When the ferroelectric orthorhombic ZrO2(210)/wurtzite-derived Zn2PN3(100) heterojunction is calculated with r2SCAN+rVV10 with HSE06 band edges, the valence offset (film less substrate) is -1.59 eV and the conduction offset (film less substrate) is -0.30 eV.

When the tetragonal CdSnP2(110)/cuprite Cu2O(110) heterojunction is calculated with r2SCAN+rVV10 with HSE06 band edges, the valence offset (film less substrate) is 0.118 eV and the conduction offset (film less substrate) is -0.635 eV.

We ran r2SCAN+rVV10 with HSE06 band edges on P4/nmm BaHI(001) on P-4m2 AlInP2(112) [zincblende (110)] and found that its valence offset (film less substrate) is -0.533 eV and its conduction offset (film less substrate) is 0.773 eV.

When the orthorhombic CaCl2(010)/cubic KCl(100) heterojunction is calculated with r2SCAN+rVV10 with HSE06 band edges, the valence offset (film less substrate) is -0.760 eV and the conduction offset (film less substrate) is -0.309 eV.

We ran r2SCAN+rVV10 with HSE06 band edges on the cubic Cu3TaSe4(100)/cubic BeSe(100) heterojunction and found that its valence offset (film less substrate) is -0.65 eV and its conduction offset (film less substrate) is -1.59 eV.

We ran r2SCAN+rVV10 with HSE06 band edges on P-3m1 HfS2(0001) on Fm-3m KBr(100) and found that its valence offset (film less substrate) is -0.291 eV and its conduction offset (film less substrate) is -3.96 eV.

When the cubic BaSe(100)/orthorhombic AlGaN2(010) [wurtzite (10-10)] heterojunction is calculated with r2SCAN+rVV10 with HSE06 band edges, the valence offset (film less substrate) is 0.623 eV and the conduction offset (film less substrate) is -1.10 eV.

When the cubic SrF2(111)/SiO2(001) (P4_12_12) heterojunction is calculated with r2SCAN+rVV10 with HSE06 band edges, the valence offset (film less substrate) is -0.647 eV and the conduction offset (film less substrate) is 0.869 eV.

We ran r2SCAN+rVV10 with HSE06 band edges on the trigonal SrZn2P2(0001)/tetragonal SrWO4(101) heterojunction and found that its valence offset (film less substrate) is 3.30 eV and its conduction offset (film less substrate) is -1.21 eV.

We ran r2SCAN+rVV10 with HSE06 band edges on P4/nmm LaOCl(001) on P4/nmm LaOF(001) and found that its valence offset (film less substrate) is 0.0323 eV and its conduction offset (film less substrate) is -0.759 eV.

When the post-perovskite CaPtO3(010)/tetragonal MgF2(100) heterojunction is calculated with r2SCAN+rVV10 with HSE06 band edges, the valence offset (film less substrate) is 5.70 eV and the conduction offset (film less substrate) is -0.826 eV.

We ran r2SCAN+rVV10 with HSE06 band edges on the rhombohedral MoS2(0001)/cubic SrTiO3(100) heterojunction and found that its valence offset (film less substrate) is 1.16 eV and its conduction offset (film less substrate) is -0.77 eV.

We ran r2SCAN+rVV10 with HSE06 band edges on the cubic ZrO2(110)/tetragonal AlGaAs2(100) [zincblende (110)] heterojunction and found that its valence offset (film less substrate) is -3.58 eV and its conduction offset (film less substrate) is -0.34 eV.

When the monoclinic Nb2O5(001)/hexagonal BN(0001) heterojunction is calculated with r2SCAN+rVV10 with HSE06 band edges, the valence offset (film less substrate) is -2.18 eV and the conduction offset (film less substrate) is -3.59 eV.

When P63/mmc K3Bi(0001) on P-3m1 ZrS2(0001) is calculated with r2SCAN+rVV10 with HSE06 band edges, the valence offset (film less substrate) is 1.31 eV.

We ran r2SCAN+rVV10 with HSE06 band edges on the rhombohedral YI3(0001)/stannite Ag2ZnSnS4(001) heterojunction and found that its valence offset (film less substrate) is -1.64 eV and its conduction offset (film less substrate) is 0.414 eV.

We ran r2SCAN+rVV10 with HSE06 band edges on Pmn21 Cu2ZnSiS4(010) on 6H SiC(10-10) and found that its valence offset (film less substrate) is 0.68 eV and its conduction offset (film less substrate) is 0.46 eV.

When I-42d SiO2(110) on P42/mnm GeO2(100) is calculated with r2SCAN+rVV10 with HSE06 band edges, the valence offset (film less substrate) is -0.43 eV and the conduction offset (film less substrate) is 3.65 eV.

When the fluorite ThO2(110)/cubic BaSnO3(110) heterojunction, coincidence cell 4 is calculated with r2SCAN+rVV10 with HSE06 band edges, the valence offset (film less substrate) is -0.128 eV and the conduction offset (film less substrate) is 3.32 eV.

We ran r2SCAN+rVV10 with HSE06 band edges on the orthorhombic AlGaN2(100) [wurtzite (11-20)]/zircon-type HfSiO4(110) heterojunction and found that its valence offset (film less substrate) is 2.24 eV and its conduction offset (film less substrate) is -0.660 eV.

When the tetragonal Ca4As2O(001)/cubic PbSe(100) heterojunction is calculated with r2SCAN+rVV10 with HSE06 band edges, the valence offset (film less substrate) is -0.30 eV.

We ran r2SCAN+rVV10 with HSE06 band edges on the orthorhombic MoO3(100)/monoclinic Zn3Mo2O9(001) heterojunction and found that its valence offset (film less substrate) is -2.01 eV and its conduction offset (film less substrate) is -3.21 eV.

When the tetragonal MgF2(100)/orthorhombic YFeO3(001) heterojunction is calculated with r2SCAN+rVV10 with HSE06 band edges, the valence offset (film less substrate) is -3.44 eV and the conduction offset (film less substrate) is 2.56 eV.

When the orthorhombic Si2N2O(110)/orthorhombic GeSe(100) heterojunction is calculated with r2SCAN+rVV10 with HSE06 band edges, the valence offset (film less substrate) is -2.31 eV and the conduction offset (film less substrate) is 3.01 eV.

We ran r2SCAN+rVV10 on the tetragonal ZnSnP2(100)/tetragonal AlGaAs2(001) [zincblende (100)] heterojunction, coincidence cell 2 (remark: not checked against measurements) and found that its valence offset (film less substrate) is -0.01 eV and its conduction offset (film less substrate) is -0.09 eV.

When F-43m AlSb(100) on I-42m Cu2CdSnTe4(001) is calculated with r2SCAN+rVV10 with HSE06 band edges, the valence offset (film less substrate) is 0.52 eV and the conduction offset (film less substrate) is 1.56 eV.

We ran r2SCAN+rVV10 with HSE06 band edges on the orthorhombic MoO3(100)/tetragonal HgCdTe2(100) [zincblende (110)] heterojunction and found that its valence offset (film less substrate) is -3.35 eV and its conduction offset (film less substrate) is -0.58 eV.

When the orthorhombic Ba2ZnSb2(010)/orthorhombic Pb3O4(100) heterojunction is calculated with r2SCAN+rVV10 with HSE06 band edges, the valence offset (film less substrate) is 1.40 eV and the conduction offset (film less substrate) is 0.272 eV.

When the cubic CdSe(110)/cubic CdS(110) heterojunction is calculated with r2SCAN+rVV10 with HSE06 band edges, the valence offset (film less substrate) is 0.61 eV.

When F-43m ScNiBi(110) on I41/a NbO2(100) is calculated with r2SCAN+rVV10 with HSE06 band edges, the valence offset (film less substrate) is 1.13 eV and the conduction offset (film less substrate) is -0.18 eV.

When the perovskite PrScO3(100)/tetragonal CuGaSe2(110) heterojunction is calculated with r2SCAN+rVV10 with HSE06 band edges (remark: 4f levels left out), the valence offset (film less substrate) is -2.74 eV and the conduction offset (film less substrate) is 1.96 eV.

We ran r2SCAN+rVV10 with HSE06 band edges on the rhombohedral NaHoS2(0001)/hexagonal TlInS2(0001) heterojunction (remark: 4f levels left out) and found that its valence offset (film less substrate) is -1.11 eV and its conduction offset (film less substrate) is 1.21 eV.